[r²SCAN] amorphous SiO₂/largely crystalline HfO₂ with a mixed oxide layer of 50% Al and 50% Lu (remark: a learned potential made the glass): Vth change = -0.135 V, thickness added by the inserted layer = 2.160 Å, energy per cation with respect to the bulk crystalline oxide = 0.262 eV
[r²SCAN] amorphous SiO2/HfO2 with an oxide layer of 50% Ba and 50% Ca (remark: a learned potential made the glass): Vth change = -1.09 V, thickness added by the inserted layer = 2.57 Å, energy per cation with respect to the bulk crystalline oxide = -1.10 eV